orthorhombic Sc5ZrIn6(001) slab in Immm, no. 71, Sc2In2 termination above ScZrIn2
functional: r2SCAN meta-GGA
vacuum work function: 3.82 eV

m-HfO2, B_Hf defect
functional: r²SCAN with HSE06 band edges
ZPL energy for electron capture by the 0 charge state: 4.55 eV
Franck–Condon relaxation energy on electron trapping by the 0 charge state: 1.27 eV
mean phonon energy of the q → q − 1 electron-capture transition with q = 0: 59 meV
lower-bound Huang-Rhys factor for capture of an electron by the defect with charge 0: 21.5
classical ΔE_b for nonradiative electron capture at charge 0: 2.12 eV
E_em (radiative e⁻ capture, initial charge 0): 3.28 eV

crystalline Ti3AlC4 on amorphous ZrO2
functional: r²SCAN with HSE06 band edges
remark: a learned potential made the glass; doubtful
Schottky barrier to the valence band: 4.248 eV

monoclinic HoPaSe4 in C2/m, no. 12
functional: r²SCAN+rVV10
hole effective mass at 5° from the c* axis: 0.40 m_0
b-axis hole effective mass: 0.64 m_0
valence-band hole effective mass at an angle of 5° to a: 2.0 m_0